Calculated properties

| compound | symmetry | case | method | remark | result |
|---|---|---|---|---|---|
| Au4Ge3PdSr2 | P-4m2, no. 115 | - | r2SCAN meta-GGA | - | CIE L* 78; CIELAB red-green coordinate a* 0.00; colour coordinate b* -4; C* (CIELAB color) 4 |
| GaMg3Sr4 | P4/mmm, no. 123 | - | r2SCAN meta-GGA | - | rigidity modulus 15.4 GPa; modulus of elasticity 37.8 GPa; Poisson's ratio 0.23; crystal density 2.95 g/cm^3; bulk modulus −V(∂P/∂V) 23.3 GPa; universal anisotropy index A^U 1.5 |
| gallium monoxide | P4_12_12, no. 92 | - | r2SCAN with spin–orbit coupling | - | spin splitting of the valence band 2 meV; magnitude of the conduction-band spin splitting 1 meV; linear spin-splitting coefficient of the conduction band 0.06 eV Å |
| 4H-silicon carbide | P6_3mc, no. 186 | Ti–P complex (Ti_Si–P_Si) | HSE06 hybrid DFT | - | complex binding energy (positive means attraction) for E_F at the VBM 0.03 eV; complex binding energy (positive means attraction) for E_F at midgap 0.03 eV; complex binding energy (positive means attraction) for E_F at the CBM 0.60 eV; complex binding energy (positive means attraction) for neutral pair from neutral constituents 0.72 eV |
| Ba2O6PtZr | Fm-3m, no. 225 | antisite Zr on the Pt sublattice, in the growth that favours it most | r2SCAN with HSE06 band edges | - | defect formation energy at mid-gap -0.09 eV |
| BaLa2S5Zn | I4/mcm, no. 140 | - | r2SCAN meta-GGA | - | crystal density 4.85 g/cm^3; E_hull (compound itself excluded from the hull) -9 meV atom⁻¹; cohesive energy per atom 5.09 eV/atom |
| AgBi2Sb | Pmmm | - | DFT-LDA | - | density of states N(E) averaged over approximately E_F ± 0.2 eV 0.462 states/eV per atom |
| ordered TiRhSb0.5As0.5 | Pm, no. 6 | Te on the As site, site 1b at 0.62 0.5 0.37, in the growth that favours it most | r2SCAN with HSE06 band edges | - | defect formation energy at the valence band maximum (q = +1) -0.74 eV; defect formation energy at the valence band maximum (q = 0) 0.74 eV |
| AuBr2Cl2Rb | C2/c, no. 15 | at 300 K | r2SCAN+rVV10 | - | 50% thermal conductivity accumulation frequency at 100 nm grain size 23 cm-1; 90% thermal conductivity accumulation frequency at 100 nm grain size 57 cm-1 |
| NiO4Sb2 | P4_2/mbc, no. 135 | - | HSE06 hybrid DFT | - | high-frequency relative permittivity 4.53; index of refraction 2.13; birefringence magnitude 0.058; reflectivity below the band gap 0.130; electronic polarizability α_e 13.7 Å³ per formula unit |
| AlNbNi14 | P4/mmm, no. 123 | - | r2SCAN meta-GGA | - | d ln M/d ln V 1.06; bulk modulus −V(∂P/∂V) 215 GPa |
| BaBi2F12 | P-1 | holes | r2SCAN with spin–orbit coupling | The holes are so heavy that they may hop rather than move in bands, which the calculation assumes | S at carrier concentration 1e+18 cm⁻³ and T = 300 K 854 μV/K; S at carrier concentration 1e+19 cm⁻³ and T = 300 K 655 μV/K; S at carrier concentration 1e+20 cm⁻³ and T = 300 K 457 μV/K; S at carrier concentration 1e+21 cm⁻³ and T = 300 K 259 μV/K |
| AlPdY2 | P4/mmm, no. 123 | - | r2SCAN meta-GGA | - | volume per atom 22.5 Å^3/atom |
| B2GdRh3 | P6/mmm, no. 191 | - | r2SCAN meta-GGA | - | intraband plasma frequency 4.84 eV; root-mean-square Fermi velocity 4.85 ×10⁵ m/s; λ × ρ_0 11.0 ×10⁻¹⁶ Ω m²; smallest intraband plasma frequency 3.06 eV; ħω_p (max) 7.18 eV; resistivity–mean free path product along the best axis 5.21 ×10⁻¹⁶ Ω m² |
| In2PtY8 | C2/m, no. 12 | - | r2SCAN meta-GGA | - | stiffness matrix element C44 42.3 GPa; stiffness matrix element C55 13.0 GPa; stiffness matrix element C66 35.8 GPa; stiffness matrix element C15 1.1 GPa; stiffness matrix element C25 4.6 GPa; stiffness matrix element C35 -11.9 GPa |
| GaNO4Sn | Pmn2_1, no. 31 | - | r2SCAN+rVV10 | - | calculated E_g^dir 1.04 eV |